Ge3Sb4 (P31c) / PET-MAD-S 1.6 (machine-learned potential) / unit cell volume (Z = 4) 879.2 Å³ / volume per atom 31.40 Å³
PtCdAgZn (P4mm) / AM05 / cell volume (Z = 1) 65.11 Å³
bismuth telluride (Bi2Te3) (R-3c) / PET-MAD-S 1.6 (machine-learned potential) / unit cell volume (hexagonal axes, 30 atoms) 1153 Å³
TiMoS2Te2 (P3m1) / rev-vdW-DF2 / cell volume V 133.0 Å³ / number of formula units Z 1 / volume per atom 22.17 Å³
Rb2PdF2I2 (Pmm2) / SevenNet-0 (machine-learned potential) / volume of the unit cell 227.5 Å³ / number of formula units Z 1
HfPtNiCu (F-43m) / DFT-r2SCAN / unit cell volume (16 atoms) 234.1 Å³
Ti63Al (Fmm2) / DFT-r2SCAN / cell volume V 4421 Å³ / number of atoms in the cell 256
CsLiGeF6 (P312) / PET-MAD-S 1.6 (machine-learned potential) / unit cell volume (Z = 1) 149.6 Å³ / volume per atom 16.62 Å³
LaY5N6 (C2/m) / DFT-PBEsol / unit cell volume 358.9 Å³ / number of atoms in the cell 24 / volume per atom 14.95 Å³
Cs2CuO2 (Immm) / DFT-r2SCAN / conventional cell volume (Z = 2) 262.3 Å³
Zr2NiSi4SbTe (P4/nmm) / DFT-r2SCAN / unit cell volume (18 atoms) 337.9 Å³
GeSi3O8 (Cmmm) / PET-MAD-S 1.6 (machine-learned potential) / unit cell volume 195.8 Å³ / number of formula units Z 2
Na2Li2VO4 (Cmcm) / PBE+U / unit cell volume 459.4 Å³ / number of formula units Z 4
Cs2GeSe3 (C2/m) / DFT-r2SCAN / unit cell volume 930.2 Å³ / number of atoms in the cell 24
HfTiS4 (P-3m1) / r²SCAN+D3(BJ) / unit-cell volume 123.9 Å³ / number of formula units Z 1
Er2CoRu3Ge4 (P-4m2) / DFT-r2SCAN / cell volume (Z = 1) 169.0 Å³ / volume per atom 16.90 Å³